Computed values

## SnC3Si6 (Cm)
HSE06 hybrid DFT results
cell volume: 300.9 Å³
number of formula units Z: 2
volume per atom: 15.04 Å³

## Fe₂Co₄TlGa (R3̄m)
GGA-PBE results
cell volume (hexagonal axes): 307.3 Å³
number of atoms in the cell: 24

## Ti₅MoIr₆ (Pm)
GGA-PBEsol results
cell volume (Z = 1): 176.2 Å³

## AlNbAs₂Cl₂ (P2/m)
PBE+D3(BJ) results
cell volume: 120.6 Å³
number of formula units Z: 1

## Li₂SrCdSb₂ (Pmc2₁)
GGA-PBEsol results
cell volume: 303.3 Å³
number of atoms in the cell: 12

## Hg₂PCl₂ (C2/m)
WC results
cell volume: 470.1 Å³
number of formula units Z: 4

## Pt₃Au₂Cu (P3̄m1)
GGA-PBEsol results
cell volume (Z = 1): 90.71 Å³

## RbCuBr3 (Pbcn)
r2SCAN+rVV10 results
cell volume (Z = 4): 577.4 Å³

## InNbF₆ (Fm3̄m)
N12 results
cell volume: 811.5 Å³
number of formula units Z: 4

## MnCr₅O₁₆ (P2/m)
r2SCAN+U results
cell volume: 293.3 Å³
number of atoms in the cell: 22

## LaYCu₆Ga₄Rh₄O₂₄ (P23)
r2SCAN meta-GGA results
cell volume (Z = 1): 399.2 Å³

## AlScO₃ (P3m1)
MACE-MPA-0 (machine-learned potential) results
cell volume: 58.35 Å³
number of formula units Z: 1

## M'-YTaO4 (P2/c)
SevenNet-l3i5 (machine-learned potential) results
cell volume (Z = 2): 152.3 Å³
volume per atom: 12.70 Å³

## Yb₃SbIBr₂ (P4/mmm)
r2SCAN+rVV10 results
cell volume (Z = 1): 224.1 Å³
volume per atom: 32.01 Å³

## HfTi7N8O4 (Imm2)
GGA-PBEsol results
cell volume: 572.0 Å³
number of atoms in the cell: 40
volume per atom: 14.30 Å³

## WMoSe₆ (Pmma)
MACE-MPA-0+D3(BJ) (machine-learned potential) results
cell volume: 521.1 Å³
number of formula units Z: 2

## V₃NiAl (P2₁/m)
r2SCAN meta-GGA results
cell volume (10 atoms): 130.3 Å³

## Cr₂SnO₆ (P4₂/mnm)
r2SCAN meta-GGA results
cell volume (Z = 2): 185.4 Å³
volume per atom: 10.30 Å³

## Hf₃Ti₃GeSi₂ (P6̄2m)
r2SCAN meta-GGA results
cell volume (9 atoms): 155.6 Å³

## ThSi2-type BaGe₂ (I4₁/amd)
optB88-vdW results
cell volume (12 atoms): 341.4 Å³

## TaSn4S10 (P-3m1)
rVV10 results
cell volume (15 atoms): 343.0 Å³
volume per atom: 22.86 Å³

## TaPtTe4 (P2/m)
r2SCAN+D3(BJ) results
cell volume (6 atoms): 165.0 Å³

## VAg₈ (I4/mmm)
GGA-PBEsol results
cell volume: 298.0 Å³
number of atoms in the cell: 18

## Cd₃S₂Te (P3m1)
vdW-DF results
cell volume: 187.5 Å³
number of atoms in the cell: 6

## HfZrTiSi₄SbSe (Pmm2)
r2SCAN meta-GGA results
cell volume (Z = 2): 325.6 Å³

## NaWF₆ (Immm)
r2SCAN+U results
cell volume (Z = 2): 289.8 Å³

## Rb₂KUS₄ (P2/m)
r2SCAN+rVV10 results
cell volume: 237.5 Å³
number of atoms in the cell: 8

## MoNb₃C₂N₂ (P4/mmm)
r2SCAN meta-GGA results
cell volume (8 atoms): 86.22 Å³

## HfTiGaC (P-3m1)
r2SCAN meta-GGA results
cell volume: 119.7 Å³
number of formula units Z: 2
volume per atom: 14.96 Å³

## H₅PCl₂ (Imm2)
DFT-LDA results
cell volume (Z = 2): 264.6 Å³
volume per atom: 16.54 Å³

## MgZn₂O₃ (Immm)
GGA-PBEsol results
cell volume: 115.4 Å³
number of atoms in the cell: 12

## Cs₃LaF₆ (P3̄1c)
r2SCAN meta-GGA results
cell volume (20 atoms): 573.6 Å³